Calculations on monoclinic Mg2HfO4 (No. 12) with GGA-PBEsol yield a cell volume V (Z = 2) of 178.5 Å³ and a volume per atom of 12.75 Å³. Calculations on Mg4Si (P4/nmm) with r²SCAN yield a cell volume (Z = 8) of 874.8 Å³. Calculations on cubic lanthanum(III) oxide (No. 206) with r2SCAN+rVV10 yield a volume of the conventional unit cell of 1460 Å³ and a number of formula units Z of 16. With r²SCAN, we obtain for Ti4Mo3Co (R-3m) a cell volume (hexagonal axes, 24 atoms) of 360.7 Å³. Calculations on tetragonal GeSi3 (No. 115) with SCAN+rVV10 yield a unit cell volume of 163.5 Å³, a number of formula units Z of 2 and a volume per atom of 20.44 Å³. With GGA-PBE, we obtain for monoclinic HgZrTa2O8 (No. 8) a cell volume of 330.7 Å³ and a number of formula units Z of 2. Calculations on orthorhombic FePtNi2 (No. 25) with GGA-PBE yield a unit cell volume (4 atoms) of 50.04 Å³ and a volume per atom of 12.51 Å³. With PET-OMat-S (machine-learned potential), we obtain for spinel dicobalt titanate (No. 227) a cell volume (56 atoms) of 612.0 Å³. Calculations on tetragonal InB2N2P (No. 119) with r2SCAN+rVV10 yield a volume of the unit cell (Z = 2) of 129.0 Å³ and a volume per atom of 10.75 Å³. With r²SCAN, we obtain for hexagonal MoNi2P3 (No. 187) a volume of the conventional unit cell (Z = 1) of 78.18 Å³ and a volume per atom of 13.03 Å³. Calculations on trigonal SnSi2CGe2 (No. 156) with GGA-PBEsol yield a volume of the unit cell of 229.5 Å³, a number of formula units Z of 2 and a volume per atom of 19.12 Å³. Calculations on rhombohedral BiInTe3 (No. 160) with MS-PBEl yield a unit cell volume (hexagonal axes, Z = 3) of 469.3 Å³. With PET-OMat-S (machine-learned potential), we obtain for tetragonal Ru4Pt (No. 139) a unit cell volume (10 atoms) of 142.0 Å³. Calculations on RhCo3O (Pm-3m) with r²SCAN yield a unit cell volume (Z = 1) of 56.37 Å³. Calculations on triclinic Ag4Pb2S2Te3Se (No. 1) with vdW-DF2 yield a volume of the conventional unit cell of 413.8 Å³, a number of formula units Z of 1 and a volume per atom of 34.49 Å³. Calculations on MgCo2O3 (P3m1) with rigid-ion Morse (force field) yield a unit-cell volume of 72.30 Å³, a number of atoms in the cell of 6 and a volume per atom of 12.05 Å³.